The (100) surface of Mg4Ni in I4/m (ending in Mg over Mg) was studied in r²SCAN, where its mean tensile surface stress (τ11 + τ22)/2 equals 1.3 N/m.

Within r²SCAN, GdMn2Ge2 in I4/mmm is found to have a gadolinium 5d density of states at the Fermi energy per eV per gadolinium atom of 0.66, a gadolinium 4f density of states at the Fermi energy per eV per gadolinium atom of 0.035, a manganese 3d density of states at the Fermi energy per eV per manganese atom of 0.60, a germanium 4s density of states at the Fermi energy per eV per germanium atom of 0.028 and a germanium 4p density of states at the Fermi energy per eV per germanium atom of 0.21.

PbMgCd4O2(OH)6F4 in Pm was studied in derived from G₀W₀@HSE06, where its ΔEg (G₀W₀ − HSE06) equals 1.33 eV.

V3Cr3Ga2 in R32 was studied in r²SCAN, where its μ0M equals 0.16 T and its spin polarization at the Fermi level equals -13 %.